Q: What does PBE give for Fe3PdN in #221?
A: The total magnetic moment per formula unit is 8.22 μB.

Q: What does RPBE give for Nb3Fe3Ga2C2 in P-4m2 (remark: another spin order may be lower)?
A: The total magnetic moment per formula unit is 5.50 μB.

Q: What does SCAN give for AgRu3Si2 in P6/mmm (remark: another spin order may be lower)?
A: The total magnetic moment per formula unit is 2.87 μB.

Task: estimate the HSEsol result for Ca4Zr3V8TcO32 in Fmm2 (remark: the magnetic order is undecided).
Answer: total magnetic moment per formula unit 3.00 μB

Q: What does HSE06 give for CsKFe4O7 in #149?
A: The total magnetic moment per formula unit is 0.00 μB.

Q: What does r²SCAN+rVV10 give for LiBaNpSe3 in Cmcm?
A: The total magnetic moment per formula unit is 4.00 μB.

Q: What does rVV10 give for Fe7Ni2 in #164?
A: The total magnetic moment per formula unit is 19.34 μB.

Q: What does PBEsol give for Li5TlS4 in #164?
A: The total magnetic moment per formula unit is 0.00 μB.

Task: estimate the r²SCAN+rVV10 result for TmCl2F in #71 (remark: 4f moments left out).
Answer: total magnetic moment per formula unit 0.00 μB

Q: What does r²SCAN+rVV10 give for La3CuO5 in #2?
A: The total magnetic moment per formula unit is 0.00 μB.

Task: estimate the PBEsol result for Y4CON2 in #166 (remark: the magnetic order is undecided).
Answer: total magnetic moment per formula unit 0.20 μB

Q: What does PBEsol give for TiAlBr6 in #148 (remark: another spin order may be lower)?
A: The total magnetic moment per formula unit is 1.00 μB.

Task: estimate the HSE06 result for Ba2TiSi2O8 in #100.
Answer: total magnetic moment per formula unit 0.00 μB

Task: estimate the r2SCAN result for Mn4Pd6Hg5B4 in Immm (remark: the magnetic order is undecided).
Answer: total magnetic moment per formula unit 0.00 μB

Task: estimate the r2SCAN result for Sr2BiTaO6 in #4.
Answer: total magnetic moment per formula unit 0.00 μB

Task: estimate the PBE result for V3O2N in #123.
Answer: total magnetic moment per formula unit 0.00 μB